DFT results

With WC, we obtain for ordered ScTe0.5S0.5 (P4/mmm, no. 123) (using the Sc2TeSe cell parameters) a density of states within about 0.2 eV of the Fermi level of 0.762 states/eV per atom and a mean Fermi velocity of 5.045 10⁵ m/s.
Calculations on SrMo6Te6 (P-6, no. 174) with r2SCAN+rVV10 yield a unscreened plasma energy of free electrons of 1.63 eV, a least unscreened plasma energy over polarisations of 0.27 eV, a lowest plasmon of 0.65 eV, an interband onset of 1.15 eV, a width of clear window above plasmon of 0.50 eV and a sunlight absorbed by an opaque piece of 58 %.
With r²SCAN, we obtain for NiPdCuSn (F-43m, no. 216) an energy of formation of -0.20 eV/atom.
Calculations on Ba2SrTe3 (P-3m1) (at 300 K) with r2SCAN+rVV10 yield a cubic forces at classical thermal displacements percent of harmonic of 20, a four phonon percent of heat carrying phonons scattering of 16 and a tunnelling percent of conductivity of 2.
Calculations on a (11-20)-oriented Y6IrO12 surface (R-3, no. 148) (top layer Y, then O) with r²SCAN yield a filled surface states above valence top of 0.26 eV and a tensile surface stress averaged over directions of 0.9 N/m.
With r2SCAN+rVV10, we obtain for RbHoSiSe4 (P21/m, no. 11) a mean electron mass of 0.76 m_e.
With r2SCAN + spin-orbit coupling, we obtain for C2H6N3O4PS (Cc) a r2SCAN gap with the coupling of 3.98 eV.
Calculations on Ta4Mo (I4/m, no. 87) with r²SCAN yield an elastic constant (C16) of 7.4 GPa.